Simulation summary

r2SCAN meta-GGA run on Ru4BaSb12 (Im-3) finished: formation energy from the elements = -0.39 eV atom⁻¹
r2SCAN-L run on Ta2Nb2Ru (I4/mmm) (remark: doubtful: it includes the strain energy of another functional's geometry) finished: formation energy from the elements = -0.22 eV atom⁻¹
revTPSS run on Au2Ta (I4/mmm) finished: formation energy from the elements = -0.09 eV atom⁻¹
HSE06 hybrid DFT run on CoPd2ZrSi4 (Pm) (remark: doubtful: it includes the strain energy of another functional's geometry) finished: formation energy from the elements = -0.51 eV atom⁻¹
r2SCAN meta-GGA run on TaY2O5 (P42/m) finished: formation energy from the elements = -3.51 eV atom⁻¹
r2SCAN+rVV10 run on Bi5Sn3Tb (P3m1) finished: formation energy from the elements = -0.18 eV atom⁻¹
r2SCAN+rVV10 run on Hg2Se2Br (P-1) finished: formation energy from the elements = -0.31 eV atom⁻¹
r2SCAN meta-GGA run on ZnAg2GeTe4 (I-4) finished: formation energy from the elements = -0.22 eV atom⁻¹
MS-PBEl run on AlAuSe2 (R-3m) finished: formation energy from the elements = -0.53 eV atom⁻¹
r2SCAN meta-GGA run on AuPt3Sc4 (Im-3m) finished: formation energy from the elements = -1.19 eV atom⁻¹
DFT (PBEsol) run on AgInCdSiSe4 (I-4) finished: formation energy from the elements = -0.19 eV atom⁻¹
r2SCAN meta-GGA run on Pb3GeO5 (P21) finished: formation energy from the elements = -1.48 eV atom⁻¹
r2SCAN meta-GGA run on TiTa3C4 (Pm-3m) finished: formation energy from the elements = -0.81 eV atom⁻¹
r2SCAN meta-GGA run on RhBaCsH6 (F-43m) finished: formation energy from the elements = -0.52 eV atom⁻¹
r2SCAN meta-GGA run on Ni2Y3Si3 (Cmcm) finished: formation energy from the elements = -0.85 eV atom⁻¹
HSE06 hybrid DFT run on MoSiN2 (P3m1) (remark: doubtful: it includes the strain energy of another functional's geometry) finished: formation energy from the elements = -0.62 eV atom⁻¹
r2SCAN+U run on CrTl2F6 (P-3m1) finished: formation energy from the elements = -2.44 eV atom⁻¹
PET-OMat-S (machine-learned potential) run on ZrScP2 (R-3m) finished: formation energy from the elements = -1.46 eV atom⁻¹
r2SCAN meta-GGA run on GeTa5N4 (P-6m2) finished: formation energy from the elements = -1.01 eV atom⁻¹
HSE06 hybrid DFT run on Sn3N4 (Pnma) finished: formation energy from the elements = 0.42 eV atom⁻¹
r2SCAN meta-GGA run on NpBPO (Pmc21) finished: formation energy from the elements = -1.38 eV atom⁻¹
r2SCAN meta-GGA run on Mn2Lu3Si3 (Cmcm) finished: formation energy from the elements = -0.72 eV atom⁻¹
DFT (PBEsol) run on In2MgP2 (P63/mmc) finished: formation energy from the elements = -0.29 eV atom⁻¹
r2SCAN+rVV10 run on GaAg2Ca4 (R-3m) finished: formation energy from the elements = -0.28 eV atom⁻¹